Calculated properties

We ran perturbation theory (r2SCAN) on BiCd2SbI4 [P2/m] (temperature: 600, bands: hse06, carriers: electrons, doping: 19) and found that its ion-clamped dielectric constant passed to AMSET is 7.3.

When AgCuB₂Se₄ [P222₁, orthorhombic] is calculated with perturbation theory (r2SCAN), the ion-clamped dielectric constant passed to AMSET is 8.6.